Calculated properties

1. AuAgRhY (Pmmm): r²SCAN spectral reflectance R(λ) at 450 nm 58 %, spectral reflectance R(λ) at 550 nm 57 %, spectral reflectance R(λ) at 633 nm 58 %, spectral reflectance R(λ) at 650 nm 59 %
2. CoAs2 (Pnnm): r²SCAN spectral reflectance R(λ) at 450 nm 56 %, spectral reflectance R(λ) at 550 nm 48 %, spectral reflectance R(λ) at 633 nm 46 %, spectral reflectance R(λ) at 650 nm 46 %
3. Ag3BaSi2 (C2/m): r²SCAN spectral reflectance R(λ) at 450 nm 39 %, spectral reflectance R(λ) at 550 nm 45 %, spectral reflectance R(λ) at 633 nm 51 %, spectral reflectance R(λ) at 650 nm 53 %
4. ZnCu3Y2 (Fmmm): r²SCAN spectral reflectance R(λ) at 450 nm 44 %, spectral reflectance R(λ) at 550 nm 75 %, spectral reflectance R(λ) at 633 nm 79 %, spectral reflectance R(λ) at 650 nm 79 %